Simulation summary

Q: What does rVV10 give for rhombohedral SnZnSe<sub>2</sub> (space group R3m, No. 160)?
A: The formation energy is -0.4 eV/atom.

Q: What does vdW-DF give for hexagonal HgP<sub>2</sub> (space group P6<sub>3</sub>/mmc, No. 194) (external pressure of 4 GPa) (remark: doubtful: it relaxed to a cell whose proportions differ from the given one's by over 8%)?
A: The lowest optical phonon at the zone centre (negative if imaginary) is 28.85 cm⁻¹.

Q: What does r²SCAN give for orthorhombic GdLu<sub>2</sub>H<sub>3</sub>O<sub>3</sub> (space group Pnma, No. 62)?
A: The largest atomic moment is 6.84 μB, the magnetisation is 0.00 T and the lead of parallel spins over the best other order is -1 meV per magnetic atom.

Task: estimate the r2SCAN+U result for SrMgV(PO4)2 (space group P-1).
Answer: formation energy -2.9 eV/atom

Q: What does r²SCAN give for Ru-99 Moessbauer spectrometry of cubic Ba<sub>2</sub>CaRuO<sub>6</sub> (space group Fm-3m, No. 225)?
A: The isomer shift against Ru metal (Ru) is 0.35 mm/s and the quadrupole coupling (Ru) is 0.00 mm/s.

Task: estimate the r²SCAN result for orthorhombic NdWN<sub>3</sub> (space group Pna2<sub>1</sub>, No. 33) (remark: 4f moments left out).
Answer: magnetic moment 0.0 μB/atom

Q: What does r²SCAN give for monoclinic Au<sub>2</sub>ZnGa (space group C2/c, No. 15)?
A: The absorption of a small sphere in water (400 to 700 nm) is 9.5 μm²/μm³ and the absorption of a small sphere in water (700 to 1350 nm) is 2.3 μm²/μm³.

Q: What does r2SCAN+U give for orthorhombic Y<sub>2</sub>CrO<sub>5</sub> (space group Pnma, No. 62)?
A: The magnetic moment is 0.0 μB/atom.

Task: estimate the r²SCAN result for Zn2GaO2N (space group Cmc21).
Answer: formation energy -1.3 eV/atom

Task: estimate the vdW-DF2 result for SrFe2Se6 (space group P-31m) (at 0.5 GPa).
Answer: calculated band gap 0.0 eV

Task: estimate the HSE06+D3 result for a two-dimensional (2D) nanosheet of monoclinic Hf<sub>3</sub>TiS<sub>4</sub>Se<sub>4</sub> (space group Cm, No. 8) (layer count 1).
Answer: surface ionization energy 6.2 eV

Task: estimate the HSE06 result for V5Pb (space group Cmmm).
Answer: calculated band gap 0.0 eV

Q: What does r2SCAN+rVV10 give for cubic Cs<sub>4</sub>SnGe<sub>3</sub>Cl<sub>12</sub> (space group Im-3m, No. 229)?
A: The energy above hull is 41 meV/atom, the cohesive energy is 3.33 eV/atom, the density is 3.59 g/cm³ and the formation energy with spin-orbit coupling is -1.604 eV/atom.

Q: What does r²SCAN give for tetragonal Li<sub>2</sub>CdZrF<sub>8</sub> (space group I-4, No. 82) (absolute temperature 300 K)?
A: The lattice thermal conductivity within one 100 nm grain (a) is 2.3 W/(m K), the lattice thermal conductivity within one 100 nm grain (b) is 2.3 W/(m K) and the lattice thermal conductivity within one 100 nm grain (c) is 2.5 W/(m K).

Task: estimate the r2SCAN+rVV10 result for amorphous Sb<sub>11</sub>Te<sub>89</sub> (remark: a learned potential made the glass).
Answer: density 5.87 g/cm³

Q: What does r²SCAN give for a (0001)-oriented trigonal Sr<sub>2</sub>CuZnO<sub>2</sub>Se<sub>2</sub> surface (space group P3m1, No. 156) (terminated by Sr over O and, on the other side, terminated by Se over Zn)?
A: The mean surface energy is 0.81 J/m² and the mean tensile surface stress averaged over directions is -0.2 N/m.

Task: estimate the r²SCAN result for hexagonal TaFeSi (space group P-62m, No. 189).
Answer: states at Fermi level with spin-orbit coupling 0.42 per eV per atom and cohesive energy with spin-orbit coupling 6.11 eV/atom

Task: estimate the r2SCAN+rVV10 result for InN(11-20) [P6<sub>3</sub>mc] covered by SrTl(110) [Pm-3m] (remark: this method failed a lab check: work of separation).
Answer: work of separation 1.49 J/m²

Q: What does r2SCAN+rVV10 give for LiY2AgTe4 (space group P2/m)?
A: The electron effective mass is 0.54 m_e.

Experiment gives Sc2W3O12 (Pbcn) a density of 4.49 g/cm³.
Q: What does r²SCAN give for Sc2W3O12 (space group Pbcn)?
A: The shear modulus is 25.0 GPa, the Young's modulus is 60.6 GPa, the Poisson ratio is 0.21, the density is 4.43 g/cm³, the hydrostatic bulk modulus is 31.6 GPa and the universal anisotropy index is 0.90.

Q: What does r²SCAN give for tetragonal BaScIn (space group P4/nmm, No. 129)?
A: The states at the Fermi level per eV per atom of its element (Ba 5d) is 0.019, the states at the Fermi level per eV per atom of its element (Sc 3d) is 0.035, the states at the Fermi level per eV per atom of its element (In 5s) is 0.00 and the states at the Fermi level per eV per atom of its element (In 5p) is 0.084.

Q: What does evGW0@r2SCAN give for C5H6N2O5 (space group P-1) (at 4 GPa)?
A: The calculated smallest direct gap is 5.163 eV.

Task: estimate the r2SCAN with HSE06 band edges result for the point defect Al<sub>Zr</sub> in triclinic HfZr<sub>3</sub>O<sub>8</sub> (space group P1, No. 1) (1a (0.53, 1.0, 0.5)).
Answer: zero phonon line (electron capture at charge 0) 4.40 eV, relaxation energy (electron capture at charge 0) 1.20 eV, mean phonon energy (electron capture at charge 0) 55 meV, lower bound on the Huang Rhys factor (electron capture at charge 0) 22.0 and emission peak if radiative (electron capture at charge 0) 3.20 eV

Task: estimate the r²SCAN result for orthorhombic SrCu<sub>2</sub>Ga<sub>2</sub>Al (space group Cmcm, No. 63).
Answer: volume 18 Å³/atom